| Formula | Space group | Functional | Calculated energy gap Eg in the insulating spin channel [eV] |
|---|---|---|---|
| monoclinic LiGd2IrO6 | P2_1/c | r²SCAN | 3.41 |